Calculated properties

PBEsol gives V₃SiO (Cmcm) a volume of the conventional unit cell (20 atoms) of 222.6 Å³.

LDA predicts that Cd₈S₇Se (P3m1) has a volume of the conventional unit cell of 386.0 Å³ and a number of formula units Z of 1.

MACE-MPA-0 (machine-learned potential) predicts that InScO₃ (P6₃/mmc) has a volume of the conventional unit cell of 131.8 Å³ and a number of atoms in the cell of 10.

rigid-ion Morse (force field) predicts that Gd2S3-type Sc₂O₃ has a volume of the conventional unit cell of 224.8 Å³, a number of formula units Z of 4 and a volume per atom of 11.24 Å³.